Calculated properties

We ran r2SCAN+rVV10 on C₅H₄NI (Fdd2) and found that its computed spin-orbit-corrected direct band-gap energy is 3.73 eV.
We ran r2SCAN meta-GGA on a dilute Bi solute in Ti3Sb (Pm-3n) (remark: it replaces Sb; with a chemical potential of -1.78 eV for the replaced atom) and found that its dissolution energy from the elemental solute is -0.72 eV.